First-principles data

ScAu4Sn (P6/mmm) was studied in PET-OMat-S (machine-learned potential), where its lowest optical phonon frequency at Γ (imaginary shown as negative) equals 18.78 cm^-1. Au2Cs3I (Immm, orthorhombic) was studied in PET-OMat-S (machine-learned potential), where its lowest optical phonon frequency at Γ (imaginary shown as negative) equals 26.68 cm^-1. Within PET-MAD-S 1.6 (machine-learned potential), ordered In0.4Ga0.6P0.8Sb0.2 (R3m, rhombohedral) ((0001) biaxial strain, ε = +1.6%) is found to have a lowest optical phonon frequency at Γ (imaginary shown as negative) of 39.30 cm^-1. Sr3VPO8 (R3m) was studied in PBEsol, where its lowest optical phonon frequency at Γ (imaginary shown as negative) equals -74.07 cm^-1, its ⟨ε_∞⟩ equals 3.577, its orientationally averaged refractive index in the long-wavelength limit equals 1.891 and its birefringence n_∥ − n_⊥ relative to the optic axis equals 0.007. Within PBEsol, Zr6Cr3Ir2Pd (Cmmm) is found to have a lowest optical phonon frequency at Γ (imaginary shown as negative) of 84.84 cm^-1. Al4NAs2P (R3m, rhombohedral) was studied in HSE12s, where its lowest optical phonon frequency at Γ (imaginary shown as negative) equals 67.32 cm^-1. Within PET-OMAD-S (machine-learned potential), SnInCu2Pd2 (I4mm, tetragonal) (+1.6% biaxial strain in (110), no Poisson relaxation) is found to have a lowest optical phonon frequency at Γ (imaginary shown as negative) of 69.29 cm^-1. Within PBEsol, Rh (P63/mmc) is found to have a lowest optical phonon frequency at Γ (imaginary shown as negative) of 95.55 cm^-1. ordered Cd0.25Zn0.75Se0.75Te0.25 (R3m, rhombohedral) (in the MgZn3Se3Te lattice) was studied in PBEsol, where its lowest optical phonon frequency at Γ (imaginary shown as negative) equals 29.39 cm^-1. Within PBEsol, T′-CuLa2O4 (I4/mmm, tetragonal) ((100) biaxial strain, ε = -2.25%) is found to have a lowest optical phonon frequency at Γ (imaginary shown as negative) of 124.8 cm^-1. Within HISS+SOC, Zr3Mg (P-6m2, hexagonal) is found to have a lowest optical phonon frequency at Γ (imaginary shown as negative) of 59.39 cm^-1. NiCo3 (Pm-3m) was studied in PBEsol, where its lowest optical phonon frequency at Γ (imaginary shown as negative) equals 182.4 cm^-1. Within r²SCAN, Cd3HgSTe3 (R3m) is found to have a lowest optical phonon frequency at Γ (imaginary shown as negative) of 19.31 cm^-1, a κ_l,avg (300 K) of 1.374 W m⁻¹ K⁻¹, a phonon thermal conductivity perpendicular to the c-axis at room temperature of 1.533 W m⁻¹ K⁻¹ and an average κ_L at room temperature (isotopically pure) of 1.383 W m⁻¹ K⁻¹. ordered CaCuSi0.5Ge0.5 (P-6m2, hexagonal) was studied in HSE06 (remark: doubtful: it relaxed to a cell whose proportions differ from the given one's by over 8%), where its lowest optical phonon frequency at Γ (imaginary shown as negative) equals 76.61 cm^-1. Au3Ag2 (C2/m) (at 8 GPa) was studied in MACE-MPA-0 (machine-learned potential), where its lowest optical phonon frequency at Γ (imaginary shown as negative) equals 67.45 cm^-1. PdV (P4/mmm, tetragonal) was studied in PBEsol, where its lowest optical phonon frequency at Γ (imaginary shown as negative) equals 169.3 cm^-1, its phonon-limited in-plane resistivity ρ_ab at room temperature equals 17.67 μΩ·cm, its c-axis resistivity due to electron-phonon scattering at room temperature equals 13.62 μΩ·cm, its e-ph coupling constant equals 0.405 and its electronic mean free path ℓ at room temperature equals 5.049 nm. Within MACE-MPA-0 (machine-learned potential), MoZrN (P4/nmm, tetragonal) (12 GPa) is found to have a lowest optical phonon frequency at Γ (imaginary shown as negative) of 138.3 cm^-1. LiHfSc2 (P4/mmm, tetragonal) was studied in PBEsol, where its lowest optical phonon frequency at Γ (imaginary shown as negative) equals 126.3 cm^-1. Within MACE-MPA-0 (machine-learned potential), Ag2AuCo (R3m, rhombohedral) is found to have a lowest optical phonon frequency at Γ (imaginary shown as negative) of 46.00 cm^-1. Within PBEsol, AlV2 (Cmcm, orthorhombic) is found to have a lowest optical phonon frequency at Γ (imaginary shown as negative) of 159.7 cm^-1. Within PBEsol, K2PCl5 (I4mm, tetragonal) is found to have a lowest optical phonon frequency at Γ (imaginary shown as negative) of 42.55 cm^-1, a ⟨ε_∞⟩ of 3.142, an orientationally averaged refractive index in the long-wavelength limit of 1.772 and a birefringence n_∥ − n_⊥ relative to the optic axis of -0.200. Within r²SCAN, Hf3Al2B4 (R32) (+0.8% uniaxial strain along [1-100]) is found to have a lowest optical phonon frequency at Γ (imaginary shown as negative) of 113.5 cm^-1. ordered Ga0.75Al0.25P0.25As0.75 (Amm2, orthorhombic) was studied in GFN1-xTB (tight binding), where its lowest optical phonon frequency at Γ (imaginary shown as negative) equals 47.06 cm^-1. Zn8Cd (I4/mmm, tetragonal) was studied in MACE-MPA-0 (machine-learned potential), where its lowest optical phonon frequency at Γ (imaginary shown as negative) equals 44.57 cm^-1.